Simulation summary

With HSE06 with spin–orbit coupling, we obtain for p-type carriers in KTe$_2$Y [#166] a Seebeck coefficient (1e+18 cm⁻³ doping, 600 K) of 496 μV K⁻¹, a Seebeck coefficient (1e+19 cm⁻³ doping, 600 K) of 301 μV K⁻¹, a Seebeck coefficient (1e+20 cm⁻³ doping, 600 K) of 133 μV K⁻¹ and a Seebeck coefficient (1e+21 cm⁻³ doping, 600 K) of 46 μV K⁻¹.
Calculations on electron carriers in CrB-type BTa with r²SCAN with spin–orbit coupling (remark: The undoped crystal's own electrons and holes change the coefficient by 10 μV/K or more up to 10²¹ per cm³ at 300 K, up to 10²¹ at 600 K and up to 10²¹ at 900 K, and the second set's often at heavier doping and lower temperature too. Those values hang on the overlap, and on giving electrons and holes the same relaxation time. r2SCAN can close a real gap. HSE06 gives these bands no gap) yield a Seebeck coefficient (1e+18 cm⁻³ doping, 600 K) of -25 μV K⁻¹, a Seebeck coefficient (1e+19 cm⁻³ doping, 600 K) of -25 μV K⁻¹, a Seebeck coefficient (1e+20 cm⁻³ doping, 600 K) of -25 μV K⁻¹ and a Seebeck coefficient (1e+21 cm⁻³ doping, 600 K) of -23 μV K⁻¹.
Calculations on holes in AgCu(BF4)2 [P-3m1] with HSE06 with spin–orbit coupling (remark: The holes are so heavy that they may hop rather than move in bands, which the calculation assumes) yield a Seebeck coefficient (1e+18 cm⁻³ doping, 600 K) of 877 μV K⁻¹, a Seebeck coefficient (1e+19 cm⁻³ doping, 600 K) of 679 μV K⁻¹, a Seebeck coefficient (1e+20 cm⁻³ doping, 600 K) of 481 μV K⁻¹ and a Seebeck coefficient (1e+21 cm⁻³ doping, 600 K) of 280 μV K⁻¹.
With r²SCAN with spin–orbit coupling, we obtain for p-type carriers in AsCd$_2$P$_3$Si$_2$ [#5] a Seebeck coefficient (1e+18 cm⁻³ doping, 600 K) of 604 μV K⁻¹, a Seebeck coefficient (1e+19 cm⁻³ doping, 600 K) of 411 μV K⁻¹, a Seebeck coefficient (1e+20 cm⁻³ doping, 600 K) of 250 μV K⁻¹ and a Seebeck coefficient (1e+21 cm⁻³ doping, 600 K) of 127 μV K⁻¹.
With r²SCAN with spin–orbit coupling, we obtain for electrons in CuMg14AlO16 [P4/mmm] (remark: The undoped crystal's own electrons and holes change the coefficient by 10 μV/K or more up to 10¹⁸ per cm³ at 900 K, and the second set's often at heavier doping and lower temperature too. Those values hang on the gap, and on giving electrons and holes the same relaxation time. r2SCAN usually makes a gap too narrow. HSE06 gives these bands a gap of 2.36 eV) a Seebeck coefficient (1e+18 cm⁻³ doping, 600 K) of -452 μV K⁻¹, a Seebeck coefficient (1e+19 cm⁻³ doping, 600 K) of -258 μV K⁻¹ and a Seebeck coefficient (1e+20 cm⁻³ doping, 600 K) of -96 μV K⁻¹.
With HSE06 with spin–orbit coupling, we obtain for electron carriers in antiperovskite BPbSc$_3$ a Seebeck coefficient (1e+18 cm⁻³ doping, 600 K) of 33 μV K⁻¹, a Seebeck coefficient (1e+19 cm⁻³ doping, 600 K) of 32 μV K⁻¹, a Seebeck coefficient (1e+20 cm⁻³ doping, 600 K) of 22 μV K⁻¹ and a Seebeck coefficient (1e+21 cm⁻³ doping, 600 K) of -41 μV K⁻¹.
Calculations on p-type carriers in Cl$_3$CuRb$_2$ [#62] with r²SCAN with spin–orbit coupling (remark: The holes are so heavy that they may hop rather than move in bands, which the calculation assumes) yield a Seebeck coefficient (1e+18 cm⁻³ doping, 600 K) of 813 μV K⁻¹, a Seebeck coefficient (1e+19 cm⁻³ doping, 600 K) of 614 μV K⁻¹, a Seebeck coefficient (1e+20 cm⁻³ doping, 600 K) of 416 μV K⁻¹ and a Seebeck coefficient (1e+21 cm⁻³ doping, 600 K) of 218 μV K⁻¹.
Calculations on electron carriers in Au$_2$CaF$_8$ [#97] with r²SCAN with spin–orbit coupling yield a Seebeck coefficient (1e+18 cm⁻³ doping, 600 K) of -781 μV K⁻¹, a Seebeck coefficient (1e+19 cm⁻³ doping, 600 K) of -583 μV K⁻¹, a Seebeck coefficient (1e+20 cm⁻³ doping, 600 K) of -385 μV K⁻¹ and a Seebeck coefficient (1e+21 cm⁻³ doping, 600 K) of -193 μV K⁻¹.
With r²SCAN with spin–orbit coupling, we obtain for electron carriers in B$_2$CaO$_{13}$S$_3$ [#11] a Seebeck coefficient (1e+18 cm⁻³ doping, 600 K) of -520 μV K⁻¹, a Seebeck coefficient (1e+19 cm⁻³ doping, 600 K) of -323 μV K⁻¹, a Seebeck coefficient (1e+20 cm⁻³ doping, 600 K) of -141 μV K⁻¹ and a Seebeck coefficient (1e+21 cm⁻³ doping, 600 K) of -39 μV K⁻¹.
Calculations on electron carriers in CdPSbSn [#24] with r²SCAN with spin–orbit coupling (remark: The undoped crystal's own electrons and holes change the coefficient by 10 μV/K or more up to 10¹⁸ per cm³ at 600 K and up to 10¹⁹ at 900 K, and the second set's often at heavier doping and lower temperature too. Those values hang on the gap, and on giving electrons and holes the same relaxation time. r2SCAN usually makes a gap too narrow. HSE06 gives these bands a gap of 0.28 eV) yield a Seebeck coefficient (1e+18 cm⁻³ doping, 600 K) of -86 μV K⁻¹, a Seebeck coefficient (1e+19 cm⁻³ doping, 600 K) of -108 μV K⁻¹ and a Seebeck coefficient (1e+20 cm⁻³ doping, 600 K) of -92 μV K⁻¹.
With HSE06 with spin–orbit coupling, we obtain for electron carriers in IrPTe [#61] a Seebeck coefficient (1e+18 cm⁻³ doping, 600 K) of -571 μV K⁻¹, a Seebeck coefficient (1e+19 cm⁻³ doping, 600 K) of -374 μV K⁻¹, a Seebeck coefficient (1e+20 cm⁻³ doping, 600 K) of -188 μV K⁻¹ and a Seebeck coefficient (1e+21 cm⁻³ doping, 600 K) of -67 μV K⁻¹.
Calculations on electron carriers in Ba$_3$In$_2$O$_5$Te [#123] with r²SCAN with spin–orbit coupling (remark: The undoped crystal's own electrons and holes change the coefficient by 10 μV/K or more up to 10¹⁹ per cm³ at 300 K, up to 10¹⁹ at 600 K and up to 10¹⁹ at 900 K, and the second set's often at heavier doping and lower temperature too. Those values hang on the gap, and on giving electrons and holes the same relaxation time. r2SCAN usually makes a gap too narrow. HSE06 gives these bands a gap of 0.42 eV) yield a Seebeck coefficient (1e+18 cm⁻³ doping, 600 K) of -69 μV K⁻¹, a Seebeck coefficient (1e+19 cm⁻³ doping, 600 K) of -94 μV K⁻¹ and a Seebeck coefficient (1e+20 cm⁻³ doping, 600 K) of -66 μV K⁻¹.